{"formula": "BaCaSiS4", "sg": "P21/m, no. 11", "case": "hole-type charge carriers", "xc": "HSE06 + SOC", "Seebeck coefficient (1e+18 cm⁻³ doping, 900 K) [μV/K]": 719, "Seebeck coefficient (1e+19 cm⁻³ doping, 900 K) [μV/K]": 521, "Seebeck coefficient (1e+20 cm⁻³ doping, 900 K) [μV/K]": 325, "Seebeck coefficient (1e+21 cm⁻³ doping, 900 K) [μV/K]": 142}
{"formula": "α'-Sr2SiO4", "sg": "Pnma, no. 62", "case": "free carriers (electrons)", "xc": "r2SCAN + SOC", "Seebeck coefficient (1e+18 cm⁻³ doping, 900 K) [μV/K]": -534, "Seebeck coefficient (1e+19 cm⁻³ doping, 900 K) [μV/K]": -338, "Seebeck coefficient (1e+20 cm⁻³ doping, 900 K) [μV/K]": -156}
{"formula": "CsPrS2", "sg": "R-3m, no. 166", "case": "free carriers (electrons)", "xc": "r2SCAN + SOC", "Seebeck coefficient (1e+18 cm⁻³ doping, 900 K) [μV/K]": -667, "Seebeck coefficient (1e+19 cm⁻³ doping, 900 K) [μV/K]": -469, "Seebeck coefficient (1e+20 cm⁻³ doping, 900 K) [μV/K]": -275, "Seebeck coefficient (1e+21 cm⁻³ doping, 900 K) [μV/K]": -108}
{"formula": "Ag2TeS", "sg": "Cmc21", "case": "electrons", "xc": "r2SCAN + SOC", "remark": "The undoped crystal's own electrons and holes change the coefficient by 10 μV/K or more up to 10²⁰ per cm³ at 300 K, up to 10²¹ at 600 K and up to 10²¹ at 900 K, and the second set's often at heavier doping and lower temperature too. Those values hang on the overlap, and on giving electrons and holes the same relaxation time. r2SCAN can close a real gap. HSE06 gives these bands no gap", "Seebeck coefficient (1e+18 cm⁻³ doping, 900 K) [μV/K]": -37, "Seebeck coefficient (1e+19 cm⁻³ doping, 900 K) [μV/K]": -37, "Seebeck coefficient (1e+20 cm⁻³ doping, 900 K) [μV/K]": -40, "Seebeck coefficient (1e+21 cm⁻³ doping, 900 K) [μV/K]": -45}
{"formula": "AgMgGaF6", "sg": "P-31c, no. 163", "case": "free carriers (electrons)", "xc": "r2SCAN + SOC", "Seebeck coefficient (1e+18 cm⁻³ doping, 900 K) [μV/K]": -557, "Seebeck coefficient (1e+19 cm⁻³ doping, 900 K) [μV/K]": -360, "Seebeck coefficient (1e+20 cm⁻³ doping, 900 K) [μV/K]": -177}
{"formula": "CdSiAsP", "sg": "I212121, no. 24", "case": "hole-type charge carriers", "xc": "r2SCAN + SOC", "Seebeck coefficient (1e+18 cm⁻³ doping, 900 K) [μV/K]": 705, "Seebeck coefficient (1e+19 cm⁻³ doping, 900 K) [μV/K]": 508, "Seebeck coefficient (1e+20 cm⁻³ doping, 900 K) [μV/K]": 319, "Seebeck coefficient (1e+21 cm⁻³ doping, 900 K) [μV/K]": 155}
{"formula": "langasite-type La3Ga5SnO14", "case": "free carriers (electrons)", "xc": "r2SCAN + SOC", "Seebeck coefficient (1e+18 cm⁻³ doping, 900 K) [μV/K]": -527, "Seebeck coefficient (1e+19 cm⁻³ doping, 900 K) [μV/K]": -331, "Seebeck coefficient (1e+20 cm⁻³ doping, 900 K) [μV/K]": -150}
{"formula": "Ag3NbS4", "sg": "P-43m", "case": "electrons", "xc": "HSE06 + SOC", "Seebeck coefficient (1e+18 cm⁻³ doping, 900 K) [μV/K]": -758, "Seebeck coefficient (1e+19 cm⁻³ doping, 900 K) [μV/K]": -559, "Seebeck coefficient (1e+20 cm⁻³ doping, 900 K) [μV/K]": -362, "Seebeck coefficient (1e+21 cm⁻³ doping, 900 K) [μV/K]": -167}
{"formula": "Cs2RbYF6", "sg": "Fm-3m, no. 225", "case": "hole-type charge carriers", "xc": "HSE06 + SOC", "Seebeck coefficient (1e+18 cm⁻³ doping, 900 K) [μV/K]": 932, "Seebeck coefficient (1e+19 cm⁻³ doping, 900 K) [μV/K]": 734, "Seebeck coefficient (1e+20 cm⁻³ doping, 900 K) [μV/K]": 536, "Seebeck coefficient (1e+21 cm⁻³ doping, 900 K) [μV/K]": 338}
{"formula": "ordered Hg0.25Cd0.75Te", "sg": "P-43m, no. 215", "case": "free carriers (electrons)", "xc": "HSE06 + SOC", "Seebeck coefficient (1e+18 cm⁻³ doping, 900 K) [μV/K]": -316, "Seebeck coefficient (1e+19 cm⁻³ doping, 900 K) [μV/K]": -149}